DFT results

We ran HSE06 + spin-orbit coupling on conduction-band electrons in Ruddlesden-Popper Ba$_{4}$Zr$_{3}$S$_{10}$ (I4/mmm) and found that its Seebeck coefficient (1e+18 cm⁻³ doping, 300 K) is -436 uV/K, its Seebeck coefficient (1e+19 cm⁻³ doping, 300 K) is -240 uV/K and its Seebeck coefficient (1e+20 cm⁻³ doping, 300 K) is -65 uV/K.
When KIn$_{3}$Cl$_{6}$ (P2$_{1}$/c) is calculated with hybrid DFT (HSE06), the computed direct band gap is 3.64 eV and the computed E$_{g}$ (with SOC) is 3.53 eV.
When ZrP2Se6 (R3) is calculated with DFT (r2SCAN), the ordinary index of refraction n$_{o}$ (E ⊥ c) is 2.908 and the refractive index for light polarized along the c axis is 2.341.
We ran DFT (r2SCAN) on Rb2AuBr (R3m) and found that its lowest zone-center optical phonon frequency (negative if imaginary) is 46.72 cm⁻¹.
We ran DFT (r2SCAN) on Ni2CrSe4 (P-1) and found that its electronic density of states at the Fermi level N(E$_{F}$) is 0.38 per eV per atom.
When RbCu$_{4}$Se$_{3}$ (P4/mmm) is calculated with DFT (r2SCAN), the Drude plasma frequency is 2.21 eV, the Fermi-surface rms average of v$_{F}$ is 3.14 ×10⁵ m/s, the interconnect figure of merit ρλ is 33.3 ×10⁻¹⁶ Ω m², the minimum plasma energy ħω_p is 1.09 eV, the Drude plasma energy (maximum over directions) is 2.59 eV and the ρ × λ (best axis) is 24.2 ×10⁻¹⁶ Ω m².
We ran HSE06+D3 on CS$_{2}$ (P4$_{2}$/mnm) and found that its a is 5.439 Å, its unit-cell parameter c is 6.293 Å, its crystal density is 1.358 g/cm³ and its nearest-neighbor distance averaged over all atoms is 1.541 Å. Measurements on CS2 (Cmce) find a density of 1.554 g/cm³.
We ran DFT (r2SCAN) on Na$_{2}$Cr$_{2}$AsS$_{6}$ (C2/m) and found that its J$_{s}$ is 0.27 T.
We ran DFT (r2SCAN) on LaCr$_{2}$C$_{2}$ (Fddd) and found that its net magnetization is 0.00 Bohr magnetons per atom.
We ran HSE06 with r2SCAN's spin-orbit shift on a vertical tin monoxide/MoTeS heterostructure of monolayers and found that its computed energy gap of MoTeS is 1.49 eV and its computed energy gap of SnO is 3.96 eV.
When LaAg$_{2}$F$_{8}$ (I422) is calculated with DFT (r2SCAN), the electric field gradient (EFG) V$_{zz}$ at silver nuclei is -16.1 ×10²¹ V/m², the (V$_{xx}$ − V$_{yy}$)/V$_{zz}$ at the Ag site is 0.10, the electric field gradient (EFG) V$_{zz}$ at lanthanum nuclei is -0.44 ×10²¹ V/m², the (V$_{xx}$ − V$_{yy}$)/V$_{zz}$ at the La site is 0.00, the absolute value of eQV_zz/h at the lanthanum nucleus is 2.18 MHz and the La NQR frequency ν$_{NQR}$ (highest line) is 0.467 MHz.
We ran DFT (r2SCAN) on SrCaY2S4 (P2/m) and found that its C11 is 140 GPa, its C12 is 36.9 GPa, its C13 is 51.8 GPa, its C22 is 139 GPa, its C23 is 51.6 GPa and its C33 is 125 GPa.